With DFT-PBEsol, we obtain for γ-MoC (P-6m2) a cell volume of 20.27 Å³ and a number of atoms in the cell of 2.
With DFT-PBEsol, we obtain for In4La3Li (I4mm, No. 107) a cell volume (16 atoms) of 446.9 Å³.
Calculations on SnNp2Rb2Se6 (C2/m, No. 12) with r²SCAN+rVV10 yield a cell volume (22 atoms) of 739.0 Å³.
Calculations on Ga2PtRu (P4/mmm, No. 123) with DFT-r2SCAN yield a cell volume of 56.14 Å³ and a number of formula units Z of 1.
With PET-OMat-S (machine-learned potential), we obtain for FePdAs (P4/nmm) a cell volume (Z = 2) of 85.42 Å³.
With GFN1-xTB (tight binding), we obtain for Si7Ge (P-43m, No. 215) a cell volume of 178.3 Å³ and a number of formula units Z of 1.
Calculations on Ir4Cr2Ba2Ge3 (Cmcm, No. 63) with DFT-PBE yield a cell volume of 926.6 Å³, a number of formula units Z of 4 and a volume per atom of 21.06 Å³.
Calculations on AlInSb2 (R3m, No. 160) with rSCAN yield a cell volume (hexagonal axes) of 387.4 Å³ and a number of formula units Z of 3.